Calculated properties

compound & space group & system & functional & remark & formation energy with Fermi level in mid gap [eV] \\
\hline
low-temperature monoclinic barium bismuthate & P2_1/c, monoclinic & C_O, crystallographic site 4e at (0.21, 0.73, 0.46), synthesis conditions most favoring the defect & r2SCAN with HSE06 band edges & further charges may be stable & 7.21 \\
GaNO2Zn2 & Cmc2_1, orthorhombic & N_O, in equilibrium with the host's decomposition products & r2SCAN with HSE06 band edges & - & 2.06 \\
CsHgLiTe2 & I-4m2, tetragonal & Fe_Li, growth conditions giving the lowest defect formation energy & r2SCAN+rVV10 with HSE06 band edges & further charges may be stable & 0.52 \\
Ca4GeN4 & P2_1/c, monoclinic & Sm_Ca, crystallographic site 4e at (0.05, 0.08, 0.38), synthesis conditions most favoring the defect & r2SCAN with HSE06 band edges & - & -0.05 \\
YAgTe2 & P-421m & interstitial Y, in the growth that favours it most & r2SCAN+rVV10 with HSE06 band edges & further charges may be stable & 2.75 \\
4H-silicon carbide & - & Zn_C, 2b site (1/3, 2/3, 0.44), under the growth conditions most favorable for the defect & r2SCAN with HSE06 band edges & further charges may be stable & 6.62 \\
AgScSe2 & P-3m1, trigonal & H_i, growth conditions giving the lowest defect formation energy & r2SCAN with HSE06 band edges & - & 2.00 \\
BeLiP & P4/nmm, tetragonal & V_P, growth conditions giving the lowest defect formation energy & r2SCAN with HSE06 band edges & - & 1.50 \\
maricite-type AgMgO4V & - & v_O, Wyckoff 4c, x = 0.38, y = 0.25, z = 0.71, at equilibrium with the competing phases the host would decompose into & r2SCAN with HSE06 band edges & further charges may be stable & 3.52 \\
triclinic CaGe2O5 & - & Li_Ca, growth conditions giving the lowest defect formation energy & r2SCAN with HSE06 band edges & further charges may be stable & 0.70 \\
Ca4N4Si & P2_1/c, monoclinic & Al_Si, growth conditions giving the lowest defect formation energy & r2SCAN with HSE06 band edges & further charges may be stable & 0.69 \\
holmium arsenate & I4_1/amd, tetragonal & Si_As, growth conditions giving the lowest defect formation energy & r2SCAN with HSE06 band edges & further charges may be stable & 0.07 \\
CsNaTiO3 & Cmcm & F on O's site, site 8e at 0.29 0 0, in the growth that favours it most & r2SCAN with HSE06 band edges & - & -0.53 \\
GaN4PZn2 & I-4, tetragonal & Zn_Ga, in equilibrium with the host's decomposition products & r2SCAN with HSE06 band edges & further charges may be stable & 0.92 \\
CaSiN2 & Pbca & Ni on Ca's site, site 8c at 0.24 0.51 0.57, in the growth that favours it most & r2SCAN with HSE06 band edges & further charges may be stable & 1.42 \\
andalusite (Al2O5Si) & - & Ti_Al, crystallographic site 4e at (0, 0, 0.24), synthesis conditions most favoring the defect & r2SCAN with HSE06 band edges & - & 0.21 \\
Sm3Au3Bi4 & I-43d & Sm on Au's site, in the growth that favours it most & r2SCAN+rVV10 with HSE06 band edges & - & 4.41 \\
InLaS3 & Pnma, orthorhombic & V_S, 4c site (0.35, 0.25, 0.51), most favorable growth conditions for this defect & r2SCAN with HSE06 band edges & further charges may be stable & 0.38 \\
benitoite-type BaO9Si3Sn & - & Sn_Si, growth conditions giving the lowest defect formation energy & r2SCAN with HSE06 band edges & - & 1.83 \\
α-PbO2-type GeO2 & Pbcn & interstitial O, in the growth that favours it most & r2SCAN with HSE06 band edges & further charges may be stable & 5.56 \\
MgP2 & P43212 & O on P's site, site 8b at 0.2 0.72 0.44, in the growth that favours it most & r2SCAN with HSE06 band edges & - & 3.07 \\
HfZrO4 & Cmmm & Al on Zr's site, in the growth that favours it most & r2SCAN with HSE06 band edges & - & 0.50 \\
Ag2BeS4Si & I-4, tetragonal & V_Si, growth conditions giving the lowest defect formation energy & r2SCAN with HSE06 band edges & further charges may be stable & 1.97 \\
Ag3SSe3V & R3m, rhombohedral & H_i, growth conditions giving the lowest defect formation energy & r2SCAN+rVV10 with HSE06 band edges & further charges may be stable & 1.23 \\
yttrium sulfide & Pnma, orthorhombic & O_S, 4c site (0.27, 0.25, 0.19), most favorable growth conditions for this defect & r2SCAN with HSE06 band edges & - & 1.22 \\
yttrium fluoride & P6_3/m, hexagonal & V_F, growth conditions giving the lowest defect formation energy & r2SCAN with HSE06 band edges & - & -1.23 \\
BiCu2LaO2S2 & P4mm, tetragonal & V_Bi, growth conditions giving the lowest defect formation energy & r2SCAN with HSE06 band edges & further charges may be stable & 2.39 \\
Sc2GeTe4 & C2/m & Ge on Te's site, site 4i at 0.37 0 0.02, in the growth that favours it most & r2SCAN+rVV10 with HSE06 band edges & further charges may be stable & 1.97 \\
Cd2K3O6Sb & C2/m, monoclinic & Li_Cd, growth conditions giving the lowest defect formation energy & r2SCAN with HSE06 band edges & further charges may be stable & 0.77 \\
AgGaS4Si & I-4, tetragonal & H_i, growth conditions giving the lowest defect formation energy & r2SCAN with HSE06 band edges & - & 1.68 \\
O8Sr6Zr & Fm-3m, cubic & Sr_Zr, growth conditions giving the lowest defect formation energy & r2SCAN with HSE06 band edges & - & 0.80 \\
CuAu-ordered copper aluminum disulfide & - & Al_S, growth conditions giving the lowest defect formation energy & r2SCAN with HSE06 band edges & - & 4.58 \\